Crystal & Symmetry & Functional & Remark & Result \\
\hline
chalcopyrite copper iron selenide & - & Boltzmann equation in r2SCAN & without scattering by spins & ratio of the best direction's lattice thermal conductivity to the worst's at 300 K by the Boltzmann equation in r2SCAN 1.03; lattice thermal conductivity in its worst direction at 300 K by the Boltzmann equation in r2SCAN 7.69 W/(m K); mean lattice thermal conductivity at 300 K by the Boltzmann equation in r2SCAN 7.76 W/(m K) \\
Cd2SnSiAs4 & I-4 & Boltzmann equation in r2SCAN+rVV10 & - & ratio of the best direction's lattice thermal conductivity to the worst's at 300 K by the Boltzmann equation in r2SCAN 1.10; lattice thermal conductivity in its worst direction at 300 K by the Boltzmann equation in r2SCAN 5.59 W/(m K); mean width of the phonons, as a share of their frequency, in r2SCAN with dispersion forces at 300 K 1.3 %; mean lattice thermal conductivity at 300 K by the Boltzmann equation in r2SCAN 5.96 W/(m K) \\